Computed values

Within hybrid DFT (HSE06), LaCd3N3 (P63/m) is found to have a calculated least direct gap of 0.52 eV, a density of 6.68 g/cm³ and an energy above competing phases of 376 meV/atom.

CaThIr2P2 (P-3m1) was studied in DFT (r2SCAN), where its volume equals 19.9 Å³/atom.

Y2Ni2In (Cmmm) was studied in DFT (r2SCAN), where its plasma energy in r2SCAN equals 4.36 eV, its resistivity at 300 K of a square wire 8 nm wide in r2SCAN equals 17.5 μΩ cm, its phonon-limited resistivity at 77 K by Ziman's formula in r2SCAN equals 3.19 μΩ cm, its rise of the phonon-limited resistivity with temperature at 300 K in r2SCAN equals 0.35 % per K, its Drude lifetime of the electrons at 300 K equals 14.5 fs and its ratio of the highest to the lowest resistivity by direction in r2SCAN equals 3.64.

Within r²SCAN+rVV10, a nanosheet of SbGaSe2S (180°-twisted bilayer, Se-on-Sb stacking) (remark: doubtful: it includes the strain energy of another functional's geometry) is found to have a binding energy of the two layers of 0.274 J/m².